Computed values

crystal  space group  functional  result
Mg3Zn5O8  P3m1  PET-OMat-S (machine-learned potential)  volume of the conventional unit cell 197.4 Å³; number of formula units Z 1
wurtzite ZnTe  P6_3mc  bond-order (force field)  volume of the conventional unit cell 109.6 Å³; number of atoms in the cell 4; volume per atom 27.41 Å³
Nb4VO12  P1  r2SCAN+U  volume of the conventional unit cell (Z = 1) 214.7 Å³
BaSrTiS4  P2_1/m  PET-MAD-S 1.6 (machine-learned potential)  volume of the conventional unit cell 381.8 Å³; number of atoms in the cell 14; volume per atom 27.27 Å³